Simulation summary

compound, space group, method, result
Cu₂ZnMnIn₂O₆, Pm, r²SCAN+U, volume of the conventional unit cell 159.6 Å³; number of formula units Z 1; volume per atom 13.30 Å³
NaNiO2, P21/c, DFT (PBEsol), volume of the conventional unit cell (Z = 2) 78.15 Å³; volume per atom 9.769 Å³
Zn₄Te₂SeS, P4̄2m, DFT (PBE), cell volume 206.3 Å³; number of formula units Z 1
Rh₂Si, Pnma, r2SCAN meta-GGA, conventional cell volume 157.6 Å³; number of formula units Z 4
Rb₂SI₄, I4/mmm, rSCAN, volume of the unit cell (Z = 2) 655.0 Å³
BaTl₂W₂O₈, R3̄m, HSE06 hybrid DFT, unit cell volume (hexagonal axes) 737.0 Å³; number of formula units Z 3
NbNi4P16, C2/c, r²SCAN+rVV10, volume of the conventional unit cell 1230 Å³; number of atoms in the cell 84
PbB5O7F3, Cmc21, r2SCAN meta-GGA, unit cell volume 712.3 Å³; number of atoms in the cell 64
Co₃PtGeSi₃, R3, SevenNet-l3i5 (machine-learned potential), "cell volume V (hexagonal axes, 24 atoms) 291.7 Å³"
CuS, F4̄3m, r2SCAN meta-GGA, volume of the unit cell (Z = 4) 137.8 Å³
MgSi₂, P3̄m1, MACE-MPA-0 (machine-learned potential), unit cell volume 57.42 Å³; number of atoms in the cell 3; volume per atom 19.14 Å³
LaBiGa₂O₆, I4̄2m, r²SCAN+rVV10, volume of the unit cell (Z = 2) 230.6 Å³